Simulation summary

* Na3Li4Sn2 in P-3m1: DFT (r2SCAN) energy above hull (E_hull) 18 meV atom⁻¹, cohesive energy per atom 2.10 eV/atom, total DOS at the Fermi energy 0.27 per eV per atom, unenhanced Sommerfeld coefficient γ 5.76 mJ/(mol K²), theoretical density 2.81 g/cm^3, spin-orbit-corrected formation energy per atom -0.315 eV/atom
* SrCaGa2Sn2 in P63/mmc, #194: DFT (r2SCAN) energy above hull (E_hull) 47 meV atom⁻¹, cohesive energy per atom 3.27 eV/atom, total DOS at the Fermi energy 0.24 per eV per atom, unenhanced Sommerfeld coefficient γ 3.36 mJ/(mol K²), theoretical density 5.14 g/cm^3, spin-orbit-corrected formation energy per atom -0.592 eV/atom
* MnPdTe3 in Pm, #6: r2SCAN+rVV10 energy above hull (E_hull) 144 meV atom⁻¹, cohesive energy per atom 3.38 eV/atom, total DOS at the Fermi energy 0.41 per eV per atom, unenhanced Sommerfeld coefficient γ 4.85 mJ/(mol K²), theoretical density 7.08 g/cm^3, spin-orbit-corrected formation energy per atom -0.290 eV/atom
* Ba2PtSb3 in Fmmm, #69: r2SCAN+rVV10 energy above hull (E_hull) 101 meV atom⁻¹, cohesive energy per atom 4.10 eV/atom, total DOS at the Fermi energy 0.45 per eV per atom, unenhanced Sommerfeld coefficient γ 6.42 mJ/(mol K²), theoretical density 7.08 g/cm^3, spin-orbit-corrected formation energy per atom -0.926 eV/atom
* Pt2Ag13 in P-1: DFT (r2SCAN) energy above hull (E_hull) 10 meV atom⁻¹, cohesive energy per atom 3.26 eV/atom, total DOS at the Fermi energy 0.25 per eV per atom, unenhanced Sommerfeld coefficient γ 8.8 mJ/(mol K²), theoretical density 11.73 g/cm^3, spin-orbit-corrected formation energy per atom -0.009 eV/atom
* Ba2Pd5Ga4 in Fmmm, #69: DFT (r2SCAN) energy above hull (E_hull) 26 meV atom⁻¹, cohesive energy per atom 4.00 eV/atom, total DOS at the Fermi energy 0.51 per eV per atom, unenhanced Sommerfeld coefficient γ 13.3 mJ/(mol K²), theoretical density 7.88 g/cm^3
* CaY2Pd in Cmcm: DFT (r2SCAN) energy above hull (E_hull) 67 meV atom⁻¹, cohesive energy per atom 4.01 eV/atom, total DOS at the Fermi energy 0.87 per eV per atom, unenhanced Sommerfeld coefficient γ 8.20 mJ/(mol K²), theoretical density 4.62 g/cm^3
* Ni4CoO8 in C2/m, #12: r2SCAN+U energy above hull (E_hull) 75 meV atom⁻¹, total DOS at the Fermi energy 0.12 per eV per atom, unenhanced Sommerfeld coefficient γ 3.6 mJ/(mol K²), theoretical density 5.40 g/cm^3
* Nb4MoSi3 in I4/mcm, #140: DFT (r2SCAN) energy above hull (E_hull) 10 meV atom⁻¹, cohesive energy per atom 6.34 eV/atom, total DOS at the Fermi energy 0.61 per eV per atom, unenhanced Sommerfeld coefficient γ 11.52 mJ/(mol K²), theoretical density 7.34 g/cm^3
* AgPb2IrO6 in R3, #146: DFT (r2SCAN) energy above hull (E_hull) 67 meV atom⁻¹, cohesive energy per atom 4.13 eV/atom, total DOS at the Fermi energy 0.22 per eV per atom, unenhanced Sommerfeld coefficient γ 5.1 mJ/(mol K²), theoretical density 9.51 g/cm^3, spin-orbit-corrected formation energy per atom -0.812 eV/atom
* ScFe2 in Fd-3m: DFT (r2SCAN) energy above hull (E_hull) 0.0 meV atom⁻¹, cohesive energy per atom 4.62 eV/atom, total DOS at the Fermi energy 0.63 per eV per atom, unenhanced Sommerfeld coefficient γ 4.44 mJ/(mol K²), theoretical density 5.96 g/cm^3
* ZrNiBi in Cmcm, #63: r2SCAN+rVV10 energy above hull (E_hull) 52 meV atom⁻¹, cohesive energy per atom 4.89 eV/atom, total DOS at the Fermi energy 0.55 per eV per atom, unenhanced Sommerfeld coefficient γ 3.87 mJ/(mol K²), theoretical density 9.08 g/cm^3, spin-orbit-corrected formation energy per atom -0.409 eV/atom
* TiTaAl6 in P4/mmm, #123: DFT (r2SCAN) energy above hull (E_hull) 2 meV atom⁻¹, cohesive energy per atom 4.68 eV/atom, total DOS at the Fermi energy 0.25 per eV per atom, unenhanced Sommerfeld coefficient γ 4.64 mJ/(mol K²), theoretical density 5.18 g/cm^3, spin-orbit-corrected formation energy per atom -0.401 eV/atom
* YNiO3 in Pnma: r2SCAN+U energy above hull (E_hull) 0.0 meV atom⁻¹, total DOS at the Fermi energy 0.12 per eV per atom, unenhanced Sommerfeld coefficient γ 1.45 mJ/(mol K²), theoretical density 6.12 g/cm^3
* Mn2Pd6B in Fm-3m, #225: DFT (r2SCAN) energy above hull (E_hull) 0.0 meV atom⁻¹, cohesive energy per atom 4.59 eV/atom, total DOS at the Fermi energy 0.18 per eV per atom, unenhanced Sommerfeld coefficient γ 3.78 mJ/(mol K²), theoretical density 9.79 g/cm^3
* NiGaTe in R-3m, #166: r2SCAN+rVV10 energy above hull (E_hull) 35 meV atom⁻¹, cohesive energy per atom 3.81 eV/atom, total DOS at the Fermi energy 0.36 per eV per atom, unenhanced Sommerfeld coefficient γ 2.58 mJ/(mol K²), theoretical density 7.39 g/cm^3, spin-orbit-corrected formation energy per atom -0.325 eV/atom